DFT results

| crystal | symmetry | case | functional | result |
|---|---|---|---|---|
| delafossite CuAlO$_{2}$ | No. 166 | +1% biaxial strain in the (0001) plane, other dimensions held | PET-OMAD-S (machine-learned potential) | energy relative to the unstrained cell 2.224 meV/atom; mean in-plane stress, positive in tension 3.534 GPa |
| Zr$_{2}$Br$_{5}$Cl$_{3}$ | No. 1 | +2.4% biaxial strain in the (010) plane, other dimensions held | LDA | energy relative to the unstrained cell 3.856 meV/atom; mean in-plane stress, positive in tension 0.828 GPa |
| Ge$_{7}$Si$_{3}$ | No. 160 | +1.5% biaxial strain in the (0001) plane | PBEsol | energy relative to the unstrained cell 5.204 meV/atom; mean in-plane stress, positive in tension 2.521 GPa |
| W$_{3}$MoSe$_{4}$Te$_{4}$ | No. 8 | +1.6% biaxial strain in the (100) plane | PBE+D3(BJ) | energy relative to the unstrained cell 6.042 meV/atom; mean in-plane stress, positive in tension 2.848 GPa |
| NiSi$_{3}$P$_{4}$ | No. 121 | -3% biaxial strain in the (001) plane | LDA | energy relative to the unstrained cell 18.67 meV/atom; mean in-plane stress, positive in tension -6.103 GPa |
| InGa3As2Sb2 | P3m1 | +2.4% biaxial strain in the (0001) plane | PW91 | energy relative to the unstrained cell 10.28 meV/atom; mean in-plane stress, positive in tension 2.317 GPa |
| Al$_{2}$BP$_{3}$ | No. 119 | +1% uniaxial strain along [100] | PET-OMat-S (machine-learned potential) | energy relative to the unstrained cell 0.780 meV/atom; uniaxial stress, positive in tension 1.469 GPa |
| Ge$_{3}$Si$_{3}$P$_{4}$As$_{2}$ | - | freestanding sheet, +2% biaxial strain in its plane | PBEsol | energy relative to the unstrained cell 7.384 meV/atom; mean in-plane stress, positive in tension 1.837 N/m |
| CdHgS$_{2}$ | No. 115 | +4.5% shear strain between [110] and [001] | PBE+D3(BJ) | energy relative to the unstrained cell 3.664 meV/atom; shear stress 1.016 GPa |
| Al | Fm-3m | +1.5% biaxial strain in the (001) plane, other dimensions held | EAM (force field) | energy relative to the unstrained cell 4.018 meV/atom; mean in-plane stress, positive in tension 2.528 GPa |
| ZrTiO$_{4}$ | No. 31 | +2.25% shear strain between [100] and [010] | PBEsol | energy relative to the unstrained cell 0.550 meV/atom; shear stress 0.425 GPa |
| rocksalt YAs | No. 225 | -4.5% biaxial strain in the (001) plane | PBEsol | energy relative to the unstrained cell 76.85 meV/atom; mean in-plane stress, positive in tension -12.97 GPa |
| In$_{5}$AlAs$_{6}$ | No. 8 | -1.5% uniaxial strain along [100] | r²SCAN | energy relative to the unstrained cell 1.760 meV/atom; uniaxial stress, positive in tension -1.370 GPa |
| WS$_{2}$ | No. 194 | +3% biaxial strain in the (0001) plane | PBE+D3(BJ) | energy relative to the unstrained cell 27.50 meV/atom; mean in-plane stress, positive in tension 8.153 GPa |
| GeSi$_{3}$ | No. 115 | +4.5% shear strain between [110] and [001] | Tersoff (force field) | energy relative to the unstrained cell 8.998 meV/atom; shear stress 3.108 GPa |
| C | No. 227 | +1% biaxial strain in the (001) plane | PBE+D3(BJ) | energy relative to the unstrained cell 3.907 meV/atom; mean in-plane stress, positive in tension 10.80 GPa |
| BeTe | F-43m | -1.6% biaxial strain in the (001) plane | LAK | energy relative to the unstrained cell 4.327 meV/atom; mean in-plane stress, positive in tension -1.897 GPa |
| MgO | No. 225 | +1.12% shear strain between [001] and [110] | r²SCAN+D4 | energy relative to the unstrained cell 0.569 meV/atom; shear stress 1.795 GPa |
| InGaO$_{3}$ II | - | +0.8% uniaxial strain along [0001] | PBEsol | energy relative to the unstrained cell 0.392 meV/atom; uniaxial stress, positive in tension 1.562 GPa |
| Cd$_{3}$HgZn$_{2}$Se$_{6}$ | No. 156 | +1.5% biaxial strain in the (0001) plane | PBE | energy relative to the unstrained cell 2.869 meV/atom; mean in-plane stress, positive in tension 1.174 GPa |
| zincblende SiGe | - | -1% biaxial strain in the (001) plane | GFN1-xTB (tight binding) | energy relative to the unstrained cell 1.705 meV/atom; mean in-plane stress, positive in tension -1.193 GPa |
| Zn$_{2}$SSe | No. 115 | -2% biaxial strain in the (001) plane | Stillinger-Weber (force field) | energy relative to the unstrained cell 5.660 meV/atom; mean in-plane stress, positive in tension -2.183 GPa |
| hcp Mg | - | -1.5% biaxial strain in the (0001) plane | MEAM (force field) | energy relative to the unstrained cell 2.621 meV/atom; mean in-plane stress, positive in tension -1.251 GPa |
| α-B | - | -3% biaxial strain in the (0001) plane, other dimensions held | PET-OMat-S (machine-learned potential) | energy relative to the unstrained cell 23.62 meV/atom; mean in-plane stress, positive in tension -18.67 GPa |